Calculated properties

We ran r2SCAN+U on orthorhombic FeO₃Y (No. 62) and found that its B_0 is 194 GPa.

We ran DD-RSH-CAM on a substitutional Si impurity at the P site in IrP₂ (No. 14) (on the 4e position, fractional coordinates 0.34, 0.62, 0.13) and found that its acceptor ionization energy (-/0) is 0.02 eV and its trap depth E_c − E_t (-/0) is 0.92 eV.

We ran MACE-MPA-0+D3(BJ) (machine-learned potential) on AlB₂O₆Y (No. 148) and found that its elastic constant C44 is 64.06 GPa, its isotropic Poisson ratio (VRH) is 0.298, its longitudinal wave velocity of the polycrystalline aggregate is 8.438 km s⁻¹, its aggregate shear-wave velocity V_S is 4.529 km s⁻¹ and its Debye temperature from elastic constants is 703.7 K.

We ran DFT (r2SCAN) on Au₄In₉Y₁₁ (No. 65) and found that its net μ_spin (SOC) is 0.53 μB per formula unit.

When AlGa3N3P (Cm) is calculated with PET-MAD-S 1.6 (machine-learned potential), the E_form is -0.60 eV atom⁻¹.

We ran r2SCAN+rVV10 on BiAsSe3 (P21/m) and found that its E_form is -0.15 eV atom⁻¹.

When Cl₂CoH₆N₂ (No. 12) is calculated with r2SCAN+U+rVV10, the centroid of the Co-projected phonon DOS is 161 1/cm, the centroid of the N-projected phonon DOS is 567 1/cm, the centroid of the H-projected phonon DOS is 1703 1/cm and the centroid of the Cl-projected phonon DOS is 155 1/cm.

When the (11-20) surface plane of CoCuPt₂ (No. 160) (4.0 Å thick) is calculated with DFT (r2SCAN), the computed band-gap energy is 0.00 eV.

We ran DFT (r2SCAN) on Ag₇AlAu₃ (No. 156) and found that its N_4d(E_F) of Ag in states/(eV·Ag atom) is 0.050, its N_5d(E_F) of Au in states/(eV·Au atom) is 0.089 and its N_3p(E_F) of Al in states/(eV·Al atom) is 0.66.

When Li6Si2O7 (P-421m) is calculated with DFT (r2SCAN), the energy above hull (E_hull) is 16 meV/atom, the atomisation energy per atom is 5.19 eV atom⁻¹ and the theoretical density is 2.44 g/cm³.

When conduction-band electrons in F₂O₂U (No. 166) is calculated with HSE06 + SOC (remark: The electrons are so heavy that they may hop rather than move in bands, which the calculation assumes), the maximum S²σ/τ at 300 K is 8.4 ×10¹⁰ W/(m K² s), the maximum S²σ/τ at 600 K is 8.2 ×10¹⁰ W/(m K² s) and the maximum S²σ/τ at 900 K is 6.9 ×10¹⁰ W/(m K² s).

When Au₃Ga₂Zn (No. 123) (at the lattice parameters of Ir₃ZnGa₂) is calculated with vdW-DF, the mean density of states in a window of roughly ±0.2 eV centred on E_F is 0.201 states/eV per atom.

We ran r2SCAN with HSE06 band edges on a substitutional S impurity at the N site in BaN₈OSi₆ (No. 44) (4c lattice site at (0.23, 0, 0.44) in reduced coordinates) and found that its ZPL (h⁺ capture at q = -1) is 4.13 eV.

When conduction-band electrons in O₄TaY (No. 14) is calculated with HSE06 + SOC, the Seebeck coefficient S at T = 600 K and doping concentration 1e+18 cm⁻³ is -616 μV/K, the Seebeck coefficient S at T = 600 K and doping concentration 1e+19 cm⁻³ is -418 μV/K, the Seebeck coefficient S at T = 600 K and doping concentration 1e+20 cm⁻³ is -225 μV/K and the Seebeck coefficient S at T = 600 K and doping concentration 1e+21 cm⁻³ is -57 μV/K.

When AlAs(110) on Ba₂CaWO₆(101), fit 4 is calculated with r2SCAN+rVV10 with HSE06 band edges, the E_v(film) - E_v(substrate) is 1.72 eV and the E_c(film) - E_c(substrate) is -0.541 eV.

We ran DFT (r2SCAN) on SrLa2Sn2 (P4/mbm) and found that its CIELAB lightness is 76, its CIELAB a* is 1, its CIELAB b* is -1 and its CIELAB chroma C* is 2.

We ran r2SCAN+rVV10 on CaK₂MgP₂ (No. 72) and found that its number of electrons in occupied 3p states per K atom is 6.0, its centroid of the occupied K 3p PDOS (E_VBM = 0) is -14.28 eV, its number of electrons in occupied 3p states per P atom is 4.9 and its centroid of the occupied P 3p PDOS (E_VBM = 0) is -0.92 eV.

When AlAu₄Ge (No. 15) is calculated with DFT (r2SCAN), the maximum ρλ over the transport axes is 14.2 ×10⁻¹⁶ Ω m².

We ran DD-RSH-CAM on a vacant As site in As₄BeSi₂Zn (No. 82) and found that its trap level E_t − E_v (0/+) is 0.53 eV, its donor ionization energy (0/+) is 1.23 eV, its acceptor ionization energy (-/0) is 0.80 eV and its trap depth E_c − E_t (-/0) is 0.96 eV.

When Er3CuGeS7 (P63) (at 300 K) is calculated with DFT (r2SCAN), the heat-carrier mean free path (median) is 37 nm, the median v_g (heat carriers) is 2.2 km s⁻¹ and the thermal-conductivity-weighted median phonon lifetime is 14 ps.

When AsLiSr (No. 62) is calculated with DFT (r2SCAN), the shear modulus μ is 29.2 GPa, the elastic modulus is 71.1 GPa, the Poisson coefficient is 0.22, the theoretical density is 4.04 g/cm³, the bulk modulus (K) is 40.3 GPa and the A_U is 1.2.

We ran DFT (r2SCAN) on CrGdO₆Po (No. 163) and found that its hole effective mass m_h* in the (001) plane is 2.4 m_e and its hole mass parallel to the c-axis is 7.8 m_e.

We ran DFT (r2SCAN) on the Ta(4f) photoemission peak of BTa₂ (No. 140) (reference: tantalum, in space group 229) and found that its binding energy E_B (E_F = 0) is 22.19 eV, its chemical shift of the core level is 0.59 eV, its initial-state core-level shift is 0.40 eV and its final-state contribution to the core-level shift is 0.19 eV.

When zinc-blende AlSb (evaluated at temperature T = 600 K) is calculated with r2SCAN+rVV10, the percentage ratio of third-order to harmonic forces under classical thermal sampling is 24, the four-phonon percentage of the total scattering rate of heat-carrying phonons is 32 and the coherence contribution to lattice thermal conductivity in percent is 1.